Task: estimate the PET-OMAD-S (machine-learned potential) result for Ni3O2Pb2 (R-3m).
Answer: lowest zone-center optical phonon frequency (negative if imaginary) 62.85 cm-1

Q: What does r2SCAN, static, by perturbation theory give for ZnI2 (P-4m2)?
A: The static powder d_eff is 6.54 pm/V and the max. static d_eff (all polarizations parallel) is 8.94 pm/V.

Q: What does r2SCAN+rVV10 give for H6K2Ti (P-62m)?
A: The K_0 is 43 GPa, the shear modulus μ is 29 GPa and the Young modulus is 71 GPa.

Task: estimate the r²SCAN result for TmIr4Ga2B (P2/m) (remark: 4f moments left out).
Answer: magnetic moment 0.00 μB/atom

Q: What does MACE-MPA-0+D3(BJ) (machine-learned potential) give for HfGeSi4O12 (C2)?
A: The G_H is 25.40 GPa and the Young's modulus (Voigt–Reuss–Hill average) is 59.41 GPa.

Q: What does r2SCAN+D3(BJ) give for wurtzite AlN (P63mc) (+3% uniaxial strain along [1-100], other dimensions held)?
A: The electron effective mass m* is 0.30 m₀.

Q: What does r²SCAN give for AsCo2S3 (P21)?
A: The ρ_calc is 5.63 g cm⁻³, the energy above the lowest-energy combination of other phases is 34 meV per atom, the E_coh is 3.97 eV/atom and the DOS at the Fermi level is 0.23 per eV per atom.

Q: What does r²SCAN give for As2NiTa (Pnma)?
A: The ρ_calc is 10.53 g cm⁻³, the E_coh is 5.04 eV/atom and the DOS at the Fermi level is 0.33 per eV per atom.

Q: What does HSE06 defect energies in mass-action equilibrium give for CuAlO2 containing 10^17.1 Mg atoms/cm³, grown at 1100 °C, anion richness 0.62 (0 = anion-poor, 1 = anion-rich) and copper share 1?
A: The log10 of the compensating charge density in e/cm³ is 12.18 and the supersaturation Δμ is -1.11 eV.

Task: estimate the r2SCAN+rVV10 result for Ca3Gd2Pb3 (P63/mcm).
Answer: ρ_calc 6.90 g cm⁻³, energy above the lowest-energy combination of other phases 11 meV per atom, E_coh 3.77 eV/atom and DOS at the Fermi level 0.10 per eV per atom

Q: What does anisotropic Eliashberg theory in PBEsol give for NaCl-type PPa?
A: The T_c obtained by solving the anisotropic Eliashberg equations is 0.0 K.

Task: estimate the GGA-PBEsol result for CdCl4Li2 (Fd-3m).
Answer: average ε_∞ 3.245, long-wavelength index of refraction (isotropic average) 1.802 and optical anisotropy Δn (n_e − n_o) 0.000

Q: What does PET-MAD-S 1.6 (machine-learned potential) give for NiB (Cmcm) (+1% biaxial strain in the (001) plane)?
A: The strain-induced change in total energy is 2.208 meV per atom and the mean biaxial stress (tension positive) is 4.384 GPa.

Q: What does r²SCAN give for KLa2NbO6 (P-31m)?
A: The E_f is -3.10 eV/atom.

Task: estimate the r²SCAN result for Mn4PbSb3 (Cmcm).
Answer: magnetic moment 1.84 μB/atom

Task: estimate the HSE result for Cs3MgCl5 (I4/mcm).
Answer: computed E_g 5.99 eV